rhombohedral F6GeW (R-3) | r²SCAN+U | enthalpy of formation: -2.42 eV per atom
beta-sodium aluminate | r2SCAN | enthalpy of formation: -2.81 eV per atom [measured: formation enthalpy = -1133 kJ/mol (298 K)]
AgGa2BiSe2 (I-4m2) | PBEsol+D3 (remark: doubtful: it includes the strain energy of another functional's geometry) | enthalpy of formation: -0.18 eV per atom
monoclinic FGeO3P (P2_1/c) | r²SCAN+rVV10 | enthalpy of formation: -2.17 eV per atom